Simulation summary

According to r2SCAN, TiPd2Zn3 [P4mm] has a net magnetic moment of 0.00 μB/formula unit.